* ordered Sn₀.₂₅Si₀.₇₅ (P3m1), -2% strain applied along the [0001] axis: r2SCAN meta-GGA ΔE vs. the undeformed cell 5.389 meV/atom, σ_uniaxial (tensile > 0) -3.680 GPa
* TaV₂ Laves phase (Fd3̄m), -2% strain applied along the [110] axis: PET-OMat-S (machine-learned potential) ΔE vs. the undeformed cell 1.988 meV/atom, σ_uniaxial (tensile > 0) -2.165 GPa
* CuAuInAlTe4 (I-4), -1.6% biaxial strain in the (110) plane: PET-OMAD-S (machine-learned potential) ΔE vs. the undeformed cell 3.504 meV/atom, direction-averaged in-plane stress σ_ip (positive for tension) -1.224 GPa
* Cd₂Mg₄S₅Se (P3m1), shear strain of +3% between the [112̄0] and [0001] directions: PET-MAD-S 1.6 (machine-learned potential) ΔE vs. the undeformed cell 1.225 meV/atom, τ_shear 0.514 GPa
* Be₄OSe₃ (P4̄3m), +1% strain applied along the [110] axis: N12 ΔE vs. the undeformed cell 0.695 meV/atom, σ_uniaxial (tensile > 0) 1.805 GPa
* rock-salt NY (Fm3̄m), ε_biax = -1% in the (111) plane: BEEF-vdW ΔE vs. the undeformed cell 3.508 meV/atom, direction-averaged in-plane stress σ_ip (positive for tension) -3.746 GPa
* Sb₄Zr₅ (P6₃/mcm), under biaxial strain of -3% in the (112̄0) plane, other dimensions fixed: PET-OMAD-S (machine-learned potential) ΔE vs. the undeformed cell 33.24 meV/atom, direction-averaged in-plane stress σ_ip (positive for tension) -8.986 GPa
* Co3Si (P63/mmc), +2% uniaxial strain along [0001]: GFN1-xTB (tight binding) ΔE vs. the undeformed cell 4.314 meV/atom, σ_uniaxial (tensile > 0) 5.835 GPa
* HfZrNiS4 (Cm), -1% biaxial strain in the (001) plane: r2SCAN meta-GGA ΔE vs. the undeformed cell 2.186 meV/atom, direction-averaged in-plane stress σ_ip (positive for tension) -1.849 GPa
* chalcopyrite AgAlSe₂, ε_biax = +0.5% in the (001) plane: r2SCAN meta-GGA ΔE vs. the undeformed cell 0.195 meV/atom, direction-averaged in-plane stress σ_ip (positive for tension) 0.258 GPa
* Al₂SSi (I4̄2d), +2% axial strain along [100] at fixed cross-section: DFT (PBEsol) ΔE vs. the undeformed cell 2.381 meV/atom, σ_uniaxial (tensile > 0) 1.888 GPa
* wurtzite-derived BeN₂Si, ε_biax = -1.5% in the (010) plane: PET-MAD-S 1.6 (machine-learned potential) ΔE vs. the undeformed cell 6.843 meV/atom, direction-averaged in-plane stress σ_ip (positive for tension) -8.820 GPa
* MoPd₈ (I4/mmm), ε_biax = -0.75% in the (001) plane: r2SCAN meta-GGA ΔE vs. the undeformed cell 0.984 meV/atom, direction-averaged in-plane stress σ_ip (positive for tension) -1.592 GPa
* LiO₆Sc₂Ta (R3), ε_biax = +2.25% in the (0001) plane: r2SCAN+D3(BJ) ΔE vs. the undeformed cell 11.54 meV/atom, direction-averaged in-plane stress σ_ip (positive for tension) 7.059 GPa
* CoMo₁₅ (Pm3̄m), +1.5% axial strain along [111] at fixed cross-section: SevenNet-0 (machine-learned potential) ΔE vs. the undeformed cell 2.778 meV/atom, σ_uniaxial (tensile > 0) 3.760 GPa
* CsCuK₄O₂Se (P4/mmm), +1.5% strain applied along the [001] axis: MACE-MPA-0 (machine-learned potential) ΔE vs. the undeformed cell 0.987 meV/atom, σ_uniaxial (tensile > 0) 0.684 GPa